Calculated properties

Calculations on the (10-11) surface of LaScNi2Ga2 (space group P-3m1) (ending in half a plane of Sc over Ni) with DFT-r2SCAN yield a workfunction of 3.18 eV. With DFT-PBEsol, we obtain for Ti incorporated on the Hf sublattice (12-fold site) in a sheet of HfSTe (1 in 12) a workfunction of 5.05 eV. With DFT-r2SCAN, we obtain for hexagonal LaPd2In(0001) surface (space group No. 194) (terminated by La over Pd) a workfunction of 2.27 eV. With DFT-r2SCAN, we obtain for beta-molybdenum digermanide(110) surface (terminated by MoGe2 over MoGe2) a workfunction of 4.19 eV. With DFT-r2SCAN, we obtain for rhombohedral CaCu6Ge2(0001) surface (space group No. 166) a workfunction of 2.67 eV. With DFT-r2SCAN, we obtain for the (110) surface of Ca2Ir3Al9 (space group Cmcm) (ending in Al over CaIr2Al5) a workfunction of 4.33 eV. With DFT-r2SCAN, we obtain for tetragonal BaAg4Al4(100) surface (space group No. 97) a workfunction of 2.96 eV. Calculations on the (001) surface of Hf3Cu4Si4 (space group Immm) (ending in half a plane of Hf over HfSi2) with DFT-r2SCAN yield a workfunction of 3.42 eV. With DFT-r2SCAN, we obtain for hexagonal NiCu(10-11) surface (space group No. 194) (terminated by Ni over Cu) a workfunction of 4.68 eV. Calculations on orthorhombic Hf5Pt2In4(210) surface (space group No. 62) with DFT-r2SCAN yield a workfunction of 4.24 eV. Calculations on hexagonal YPtP(10-10) surface (space group No. 187) (terminated by Pt over Y) with DFT-r2SCAN yield a workfunction of 4.40 eV. With r2SCAN+rVV10, we obtain for monoclinic calcium diantimonide(001) surface (space group No. 11) (terminated by Ca over Sb) a workfunction of 3.87 eV. With r2SCAN+rVV10, we obtain for rhombohedral Nb8Fe(2-1-13) surface (space group No. 148) a workfunction of 4.57 eV. Calculations on rhombohedral Zr3Ru4In(0001) surface (space group No. 166) (terminated by Ru over Zr) with DFT-r2SCAN yield a workfunction of 3.89 eV. With r2SCAN+rVV10, we obtain for triclinic GeVTe3(101) surface (space group No. 2) (terminated by Te over Ge) a workfunction of 4.97 eV. With DFT-r2SCAN, we obtain for monoclinic VMo2S4(100) surface (space group No. 12) (terminated by S over Mo) a workfunction of 4.83 eV.